Calculated properties

Within r²SCAN, the potassium chromium chloride KCrCl3 [Pnma, orthorhombic] is found to have a magnetic moment per formula unit of 4.0 μB. Within r²SCAN, the calcium indium bromide CaInBr3 [Cmcm, orthorhombic] is found to have a total spin moment of 0.00 μB/formula unit. Hf2V3Fe [R-3m] was studied in r²SCAN, where its magnetic moment equals 0.69 μB/formula unit. Within LDA, the cesium gold manganese telluride CsAuMnTe2 [Cmme, orthorhombic] (remark: not the ground state) is found to have a magnetic moment per formula unit of 5.0 μB. Within SCAN, mullite-type BiMn2O5 (remark: in its own antiferromagnetic order) is found to have a total magnetic moment of 0.00 μB/formula unit. La2SbN [Cmcm, orthorhombic] was studied in r²SCAN, where its magnetic moment per formula unit equals 0.00 μB. Within r2SCAN+rVV10, the niobium tungsten vanadium oxide Nb2WVO8 [Cmmm, orthorhombic] (remark: not the ground state) is found to have a magnetic moment of 2.81 μB/formula unit. Within r²SCAN, Tl2Fe2USe4 [C2/m] is found to have a net magnetic moment of 4.00 μB/formula unit. Y4ON3 [C2/m, monoclinic] was studied in r²SCAN, where its net moment equals 0.00 μB/formula unit. FeIr7 intermetallic [Fm-3m, cubic] was studied in r²SCAN, where its total spin moment equals 0.00 μB/formula unit. Si3Te5Se [P21/c] was studied in r²SCAN, where its net magnetic moment equals 0.00 μB/formula unit. Within r²SCAN, K2Ca2Si2O7 [P63/mmc, hexagonal] is found to have a net moment of 0.00 μB per formula unit. Within r²SCAN, the uranium nickel antimonide UNiSb2 [P4/nmm, tetragonal] is found to have a total magnetic moment of 0.00 μB per formula unit. Within r²SCAN, Fe3C [P6322] is found to have a net moment of 6.98 μB/formula unit. Within HSE, Zn2Ta2NF11 [Cmmm, orthorhombic] is found to have a total magnetic moment per formula unit of 0.00 μB. Within MS-PBEl, rock-salt plutonium monobismuthide (remark: not the ground state) is found to have a magnetic moment of 5.06 μB/formula unit. the calcium indium germanide Ca4In3Ge4 [C2/m, monoclinic] was studied in r2SCAN+rVV10, where its net magnetic moment per formula unit equals 0.00 μB. Dy2SiTe [Pm] was studied in GGA-PBEsol (remark: 4f moments left out), where its net magnetic moment equals 0.00 μB/formula unit. Within LDA, the yttrium manganese iron silicide YMnFeSi2 [I-4m2, tetragonal] (remark: other calculations of this phase find no net moment) is found to have a magnetic moment per formula unit of 2.67 μB. the magnesium indium oxide Mg2InO4 [P1, triclinic] was studied in r²SCAN, where its magnetic moment equals 0.09 μB per formula unit. Within GGA-PBEsol, the scandium copper phosphide Sc6CuP2 [P-62m, hexagonal] is found to have a magnetic moment of 0.88 μB per formula unit. manganese tetraboride [Pnnm, orthorhombic] was studied in r²SCAN, where its magnetic moment per formula unit equals 0.00 μB. Within r2SCAN+U, Fe3O2(O2)3 [R-3m] is found to have a total magnetic moment of 0.00 μB per formula unit. Fe3Co8Pd intermetallic [P2/m, monoclinic] was studied in GGA-PBE (remark: another spin order may be lower), where its magnetic moment equals 20.79 μB/formula unit. Within GGA-PBEsol, L12-ordered Fe3Pt is found to have a total magnetic moment of 8.27 μB/formula unit. Within MS-B86bl, Mo2InGaO8 [Imm2] (remark: another spin order may be lower) is found to have a magnetic moment per formula unit of 2.00 μB. Co8Fe4Si3Ge [P4/mmm, tetragonal] was studied in r²SCAN (remark: another spin order may be lower), where its total spin moment equals 23.17 μB per formula unit. RaCuAmO2(BO3) [P4bm, tetragonal] was studied in r2SCAN+U, where its total magnetic moment equals 0.00 μB per formula unit. La4IrAl intermetallic [F-43m, cubic] was studied in r²SCAN (remark: the magnetic order is undecided), where its magnetic moment per formula unit equals 0.45 μB. Within r²SCAN, CdZnGeSe4 [I-4] is found to have a net magnetic moment per formula unit of 0.00 μB. TaRu2 intermetallic [P63/mmc, hexagonal] was studied in r²SCAN, where its total magnetic moment equals 0.00 μB per formula unit. HfMn3P2 [I4mm] was studied in HSE (remark: another spin order may be lower), where its total spin moment equals 11.41 μB per formula unit.